Formula; System; Functional; Energy of the lowest bright exciton [eV]
2H-barium nickelate; biaxially strained by +2% in the (11-20) plane; HSE06+BSE; 2.707